First-principles data

Task: estimate the r2SCAN+rVV10 result for a (001)-oriented α-zirconium nitride iodide surface.
Answer: surface semilocal ionization energy 6.11 eV and surface electron affinity (semilocal DFT) 4.45 eV